| Crystal | Symmetry | System | Functional | Result |
|---|---|---|---|---|
| ordered Si0.5Ge0.5 | P-4m2, No. 115 | +1% uniaxial strain along [100] | HSE12s | theoretical minimum vertical band gap 0.982 eV |
| Sc4ZrRh5 | P4/mmm | - | r2SCAN meta-GGA | modulus of rigidity (G) 41.9 GPa; modulus of elasticity 115 GPa; Poisson coefficient 0.37; ρ_calc 7.76 g/cm^3; bulk modulus 146 GPa; Ranganathan–Ostoja-Starzewski anisotropy index 0.88 |
| Ba3Zn2Sn3 | Cmcm, No. 63 | - | r2SCAN meta-GGA | resistivity × MFP, worst axis 106 ×10⁻¹⁶ Ω m² |
| InSbS | Cm, No. 8 | - | r²SCAN+rVV10 | distance between the nearest indium and sulfur atoms 2.48 angstrom; smallest antimony–antimony separation d_min 2.82 angstrom |